DFT results

Ca2FeClF6 [P4/mmm]
functional: r2SCAN+U
net magnetic moment μ: 0.0 μB per atom

AgMgGd [P6̄2m]
functional: DFT (PBE)
net magnetic moment μ: 0.0 μB per atom

InLuCs₂Br₆ [P2₁/c]
functional: r2SCAN+rVV10
net magnetic moment μ: 0.0 μB per atom

CoFeO₄H₂ [P2₁/c]
functional: DFT (r2SCAN)
net magnetic moment μ: 0.0 μB per atom